crystal; symmetry; case; functional; Tr(κ_L)/3 (r2SCAN, T = 300 K) [W/(m K)]; lowest principal lattice thermal conductivity at 300 K from the phonon Boltzmann equation with r2SCAN force constants [W/(m K)]; lattice thermal conductivity anisotropy ratio κ_max/κ_min at 300 K (BTE, r2SCAN); mean fractional phonon linewidth at T = 300 K from r²SCAN Boltzmann transport calculations [%]; relative coherence contribution to the lattice thermal conductivity at 300 K (BTE, r2SCAN) [%]; observed
monoclinic Y2O3; C2/m; temperature: 300; Boltzmann equation in r²SCAN; 4.5; 3.96; 1.32; 3.7; 13; Y2O3 (cubic, Ia-3): thermal conductivity = 14 W/(m K) (polycrystal, 300 K)